DFT results

Formula & Symmetry & Functional & Result \\
\hline
AgRu3 & Pm-3m & PBE+D3(BJ) & cell volume V (4 atoms) 57.14 Å³ \\
ZnCdS$_2$ & P3m1, no. 156 & PBEsol & cell volume V 175.7 Å³; number of formula units Z 2; volume per atom 21.96 Å³ \\
RbLiPbF6 & P312 & BLYP & cell volume V (9 atoms) 172.8 Å³ \\
MoSi2-type Al$_2$Os & - & r2SCAN & cell volume V 82.62 Å³; number of atoms in the cell 6 \\